According to DFT (r2SCAN), tungsten aluminum boride MAB phase has a cell volume V of 138.2 Å³ and a number of formula units Z of 4. At the mBEEF level, LaInCu$_{2}$O$_{4}$ (space group P-3m1) shows a cell volume V (8 atoms) of 129.4 Å³. At the PET-MAD-S 1.6+D3(BJ) (machine-learned potential) level, NaLaZr$_{2}$O$_{6}$ (space group I-42m) shows a cell volume V (20 atoms) of 267.9 Å³ and a volume per atom of 13.39 Å³. According to r2SCAN+rVV10+SOC, ScGa$_{4}$AlP$_{6}$ (space group P3m1) has a cell volume V (Z = 1) of 252.4 Å³. According to DFT-PBEsol, Sr2TiPbO6 (space group C2/m) has a cell volume V (20 atoms) of 263.1 Å³. According to DFT-PBEsol, Fe$_{2}$CoAl (space group P4/mmm) has a cell volume V of 45.31 Å³, a number of formula units Z of 1 and a volume per atom of 11.33 Å³. At the DFT (r2SCAN) level, ScSeS (space group P-1) shows a cell volume V of 128.8 Å³ and a number of atoms in the cell of 6. According to DFT (r2SCAN), PtBeSi$_{3}$ (space group R3m) has a cell volume V (hexagonal axes, Z = 3) of 241.5 Å³.